DFT results

WIr in P4/mmm; r²SCAN; unit cell volume (Z = 1) 29.92 Å³